First-principles data

Q: What does PBEsol give for ordered Sn0.875Ge0.125 in Cm, no. 8?
A: The unit cell volume is 532.1 Å³ and the number of atoms in the cell is 16.

Task: estimate the SevenNet-l3i5 (machine-learned potential) result for Al4Zr3C6 in R-3m, no. 166.
Answer: unit cell volume (hexagonal axes, 39 atoms) 480.9 Å³

Q: What does r²SCAN give for TaNbGaC in P-6m2, no. 187?
A: The unit cell volume is 114.5 Å³ and the number of formula units Z is 2.

Task: estimate the r²SCAN result for CoCu3Ga6 in P3m1, no. 156.
Answer: unit cell volume (Z = 1) 143.5 Å³

Q: What does PBEsol give for Zn3CuSn3SiP8 in C2, no. 5?
A: The unit cell volume is 670.9 Å³, the number of atoms in the cell is 32 and the volume per atom is 20.97 Å³.

Task: estimate the PBEsol result for NiHgAsBr in P3m1, no. 156.
Answer: unit cell volume 89.41 Å³, number of formula units Z 1 and volume per atom 22.35 Å³

Task: estimate the r²SCAN result for LiCa2Ga in Fm-3m, no. 225.
Answer: unit cell volume 417.8 Å³ and number of formula units Z 4

Q: What does r²SCAN+SOC give for Y2Sc in Cmcm, no. 63?
A: The unit cell volume (Z = 4) is 364.6 Å³ and the volume per atom is 30.39 Å³.

Q: What does PBEsol give for PbMg2Se2Te in Immm?
A: The unit cell volume is 302.4 Å³, the number of formula units Z is 2 and the volume per atom is 25.20 Å³.

Task: estimate the r²SCAN result for Ca6Cd2N in Fm-3m, no. 225.
Answer: unit cell volume (36 atoms) 1030 Å³ and volume per atom 28.61 Å³

Task: estimate the r²SCAN result for Cd2Hg4Zn6Te5Se7 in C2, no. 5.
Answer: unit cell volume (Z = 2) 1356 Å³ and volume per atom 28.24 Å³

Q: What does PBEsol give for ZnCdC2O6 in R-3, no. 148?
A: The unit cell volume (hexagonal axes) is 310.8 Å³ and the number of formula units Z is 3.

Q: What does r²SCAN give for GeTiO3 in Amm2, no. 38?
A: The unit cell volume is 121.8 Å³ and the number of atoms in the cell is 10.

Task: estimate the r²SCAN+rVV10 result for MgCd2Se3 in Imm2, no. 44.
Answer: unit cell volume 330.5 Å³ and number of atoms in the cell 12

Q: What does r²SCAN give for NbMoSn2 in I4/mmm?
A: The unit cell volume (Z = 4) is 327.0 Å³ and the volume per atom is 20.44 Å³.

Task: estimate the PET-OMAD-S (machine-learned potential) result for SnSi7 in P-4m2, no. 115.
Answer: unit cell volume 172.6 Å³ and number of formula units Z 1

Task: estimate the PBEsol result for Sr3In2O6 in I4/mmm, no. 139.
Answer: unit cell volume (Z = 2) 343.7 Å³

Q: What does HSE06 give for Mo8NbW in P-1, no. 2?
A: The unit cell volume is 156.4 Å³ and the number of atoms in the cell is 10.

Q: What does r²SCAN+D3(BJ) give for HfTiVS4Te2 in Cm, no. 8?
A: The unit cell volume is 413.1 Å³, the number of atoms in the cell is 18 and the volume per atom is 22.95 Å³.

Task: estimate the PBEsol result for Ag2Te3 in Fdd2, no. 43.
Answer: unit cell volume (40 atoms) 1151 Å³

Q: What does PBE+U give for Y4Hf3MnO14 in R-3m?
A: The unit cell volume (hexagonal axes, 66 atoms) is 839.5 Å³.

Task: estimate the r²SCAN+D4 result for Sb4Te3 in R-3m, no. 166.
Answer: unit cell volume (hexagonal axes) 1361 Å³ and number of atoms in the cell 42

Q: What does MACE-MPA-0 (machine-learned potential) give for TiMn2O6 in P-31m, no. 162 (remark: not the ground state)?
A: The unit cell volume (Z = 1) is 89.95 Å³.

Q: What does PBE give for Ta2Si in Pnma, no. 62?
A: The unit cell volume is 197.6 Å³ and the number of formula units Z is 4.

Q: What does PET-OMAD-S (machine-learned potential) give for eta2-AlCu in C2/m?
A: The unit cell volume (20 atoms) is 272.0 Å³.

Task: estimate the PET-MAD-S 1.6 (machine-learned potential) result for NbTe4 in P4/mcc, no. 124.
Answer: unit cell volume (10 atoms) 303.8 Å³

Q: What does r²SCAN give for Sc2InAl3Mg3O12 in Cm, no. 8?
A: The unit cell volume (42 atoms) is 457.8 Å³ and the volume per atom is 10.90 Å³.

Task: estimate the r²SCAN result for La12Fe5C15 in P-62m, no. 189.
Answer: unit cell volume (Z = 1) 561.9 Å³

Task: estimate the PBE result for LaAl2Ge2 in P-3m1, no. 164.
Answer: unit cell volume (Z = 1) 113.9 Å³

Q: What does r²SCAN+D3(BJ) give for Pt8TeSe7 in R3m?
A: The unit cell volume (hexagonal axes) is 959.2 Å³ and the number of atoms in the cell is 48.

Task: estimate the r²SCAN+SOC result for InGa3Al2P6 in Cm, no. 8.
Answer: unit cell volume (Z = 2) 509.1 Å³

Task: estimate the r²SCAN result for vacancy-ordered double perovskite Cs2PtCl6.
Answer: unit cell volume 1105 Å³ and number of formula units Z 4